rhombohedral KIF6 (R-3m); vdW-DF3-opt2; cell volume (hexagonal axes, 24 atoms) 388.6 Å³
MnFeCo2 (P4/mmm); GGA-PBE; cell volume 46.62 Å³; number of atoms in the cell 4
tetragonal SrY2InO (P4/mmm); r²SCAN; cell volume 117.4 Å³; number of atoms in the cell 5; volume per atom 23.48 Å³
monoclinic CsCO2N5 (C2/c); r²SCAN; cell volume (Z = 8) 1133 Å³